DFT results

YPbO₂Cl in I4mm / MVS / hole mass (harmonic mean over directions) 2.771 m_e
MgSiO₃ in P2₁/c, +2% biaxial strain in the (100) plane / r²SCAN+D3(BJ) / hole mass (harmonic mean over directions) 6.400 m_e / energy relative to the unstrained cell 4.913 meV/atom / mean in-plane stress, positive in tension 3.539 GPa
H₄NiNBr₃ in P6₃ / DFT-r2SCAN (remark: doubtful) / hole mass (harmonic mean over directions) 1.368 m_e
Zr₄Pt₄SnGeSi₂ in Pm, +2.4% uniaxial strain along [001], other dimensions held / DFT-PBEsol / hole mass (harmonic mean over directions) 0.443 m_e / energy relative to the unstrained cell 8.552 meV/atom / uniaxial stress, positive in tension 5.735 GPa
BiO₂ in C2/c / DFT-PBEsol / hole mass (harmonic mean over directions) 1.819 m_e
NaBSiS₄ in I4̄ / DFT-PBEsol / hole mass (harmonic mean over directions) 0.700 m_e / shear modulus (Hill average) 20.11 GPa / Young's modulus (Hill average) 52.28 GPa / elastic constant C11 83.18 GPa / elastic constant C12 23.40 GPa
C₁₃H₉BrN₂O₂Se in P2₁/c / r²SCAN+D3(BJ)-ATM (remark: doubtful) / hole mass (harmonic mean over directions) 6.145 m_e
Pb₄CdS₂Se₃ in R3m / DFT-r2SCAN / hole mass (harmonic mean over directions) 0.247 m_e
HfMo₂O₈ in P3̄m1, 2D form, 2 layers / rev-vdW-DF2 / hole mass (harmonic mean over directions) 4.839 m_e
CH4N2S in P21212, at 0.5 GPa / r²SCAN+D3(BJ) (remark: doubtful) / hole mass (harmonic mean over directions) 1.718 m_e
Mg5Se2STe2 in Cm / DFT-r2SCAN / hole mass (harmonic mean over directions) 0.632 m_e / highest zone-centre vibration of the computed cell 342.9 cm⁻¹ / energy of mixing from Mg5Se3Te2 and Mg5S3Te2 in the Imm2 structure 1.558 meV/atom
BaMgS₂ in Cmcm / DFT-PBEsol / hole mass (harmonic mean over directions) 0.670 m_e
CsRbNa₂TiTe₄ in P2 / r²SCAN+D3(BJ)-ATM / hole mass (harmonic mean over directions) 0.884 m_e / highest zone-centre vibration of the computed cell 290.6 cm⁻¹
Ca₂GeSiN₄ in I4̄ / AK13 (remark: doubtful) / hole mass (harmonic mean over directions) 2.288 m_e
YScCu₂O₂Te₂ in P4mm / DFT-PBEsol (remark: doubtful) / hole mass (harmonic mean over directions) 0.425 m_e
ZnI2, sheet / MS2 / hole mass (harmonic mean over directions) 0.479 m_e
Ga3Se2S in P3m1, -1.5% biaxial strain in the (0001) plane / TASK / hole mass (harmonic mean over directions) 0.565 m_e
AsSCl in P6₃mc / r²SCAN+D3(BJ) / hole mass (harmonic mean over directions) 0.978 m_e
InGaAl2Sb2As2 in Cm / optB88-vdW (remark: doubtful: the gap is so narrow that the bands may be inverted) / hole mass (harmonic mean over directions) 0.083 m_e
Lu₂SeO₅ in Aem2, on the lattice of Bi2SeO5 / r²SCAN+D3(BJ) (remark: doubtful) / hole mass (harmonic mean over directions) 2.763 m_e
Mg₄CdZnS₆ in P2/m / BLYP / hole mass (harmonic mean over directions) 0.846 m_e
GaTaO₄ in C2/m / AK13 (remark: doubtful) / hole mass (harmonic mean over directions) 2.737 m_e
YSc₂GaN₄ in P1, P1 order with 54% unlike pairs / TM / hole mass (harmonic mean over directions) 0.506 m_e
NaSr2CsCl6 in R3 / vdW-DF2 (remark: doubtful) / hole mass (harmonic mean over directions) 3.619 m_e
Li₂AcBSe₄ in I4̄2m / AK13 / hole mass (harmonic mean over directions) 0.796 m_e
Mg3N2 in P-3m1, -1.5% biaxial strain in the (11-20) plane / TM / hole mass (harmonic mean over directions) 0.414 m_e / energy relative to the unstrained cell 3.486 meV/atom / mean in-plane stress, positive in tension -3.177 GPa
MgHgTe2 in Pmn21 / DFT-r2SCAN (remark: doubtful) / hole mass (harmonic mean over directions) 0.147 m_e
RbAgTe in P4/nmm / DFT-PBEsol (remark: doubtful) / hole mass (harmonic mean over directions) 0.546 m_e
Pb₄HgO₅ in I4/m / MS-PBEl (remark: doubtful) / hole mass (harmonic mean over directions) 1.490 m_e
Fe2Al3Ga in C2 / DFT-HSE06 / hole mass (harmonic mean over directions) 0.249 m_e / energy of mixing from FeAl2 and FeGa2 in the Fddd structure -9.407 meV/atom
KLiZnSe₂ in I4̄m2 / MVS (remark: doubtful) / hole mass (harmonic mean over directions) 0.975 m_e
AuAsO2 in P21/m / DFT-r2SCAN (remark: doubtful: it relaxed to a cell whose proportions differ from the given one's by over 8%) / hole mass (harmonic mean over directions) 0.856 m_e / shear modulus (Hill average) 11.25 GPa / Young's modulus (Hill average) 29.51 GPa / highest zone-centre vibration of the computed cell 737.4 cm⁻¹ / Poisson's ratio (Hill average) 0.312 / longitudinal speed of sound in a polycrystal 2.256 km/s